First-principles data

Formula, Symmetry, Method, Conventional cell volume [Å³], Number of formula units Z
silver aluminum ditelluride (AgAlTe2), I-42d, PET-MAD-S 1.6 (machine-learned potential), 491.1, 4